formula	symmetry	system	functional	site-averaged isomer shift δIS (rel. to SmPd3 source) [mm/s]
Gd6FeCl10	P-1	155Gd Mössbauer spectrum	r2SCAN+rVV10	0.53